DFT results

DFT (r2SCAN) gives monoclinic Mg2ScO2(BO3) in P2/m a bulk elastic modulus of 159 GPa.
PBE0 predicts that wurtzite GaN in P63mc has a calculated bandgap energy of 3.94 eV. In the lab, it shows a band gap of 3.4 eV (wurtzite, at Γ).